First-principles data

- Ti₄MoRh₃ [#123]: r2SCAN-L volume of the conventional unit cell (Z = 1) 121.1 Å³
- P2Te3 [P21/c]: PBE+D3(BJ) volume of the conventional unit cell 562.9 Å³, number of atoms in the cell 20
- TiBAsO₆ [#3]: hybrid DFT (HSE06) volume of the conventional unit cell (Z = 2) 229.7 Å³
- Zr₃Te₂Se [#155]: r2SCAN+SOC volume of the conventional unit cell (hexagonal axes) 412.7 Å³, number of atoms in the cell 18
- zinc-blende GaBi: DFT (r2SCAN) volume of the conventional unit cell (Z = 4) 256.5 Å³
- Cu2ZnSnSe4 [I-42m]: PET-MAD-S 1.6 (machine-learned potential) volume of the conventional unit cell (16 atoms) 371.0 Å³, volume per atom 23.18 Å³
- Pb₄CdTe₅ [#87]: r2SCAN+rVV10 volume of the conventional unit cell (20 atoms) 656.8 Å³
- Ba3Ni2O6 [I4/mmm]: DFT (r2SCAN) volume of the conventional unit cell (22 atoms) 328.4 Å³
- Cr₃BN [#63]: DFT (PBEsol) volume of the conventional unit cell 176.0 Å³, number of formula units Z 4, volume per atom 8.800 Å³
- La₄N₂S₃ [#15]: DFT (PBEsol) volume of the conventional unit cell 820.7 Å³, number of atoms in the cell 36, volume per atom 22.80 Å³
- HfZrZn₂Cu₂Al₂ [#115]: DFT (PBEsol) volume of the conventional unit cell (8 atoms) 121.8 Å³, volume per atom 15.22 Å³
- YInHfTe₅ [#147]: r2SCAN+rVV10 volume of the conventional unit cell 2230 Å³, number of formula units Z 8, volume per atom 34.85 Å³